Formula	Space group	Theory	Result
Ti3GaC2	P63/mmc	r²SCAN	cell volume V 149.8 Å³; number of formula units Z 2; volume per atom 12.48 Å³
V4NiGaC2	P-6m2	r²SCAN	unit cell volume (Z = 1) 90.27 Å³
Ba2GeO3	P63	r²SCAN	conventional cell volume (12 atoms) 233.6 Å³; volume per atom 19.47 Å³
CdAlAsSe	Pmn21	r²SCAN	volume of the conventional unit cell 202.9 Å³; number of atoms in the cell 8; volume per atom 25.36 Å³
Ag16Hg7PdGe8S32	P1, No. 1	r2SCANh	volume of the conventional unit cell 1463 Å³; number of atoms in the cell 64; volume per atom 22.86 Å³
Zr2SiH	I4/mcm, No. 140	PBEsol	unit cell volume 234.9 Å³; number of atoms in the cell 16; volume per atom 14.68 Å³
Zr2Co2Sn	Cmmm, No. 65	PBEsol	volume of the unit cell 170.1 Å³; number of formula units Z 2
Lu2TeS	R-3m, No. 166	HSEsol+SOC	conventional cell volume (hexagonal axes) 270.2 Å³; number of formula units Z 3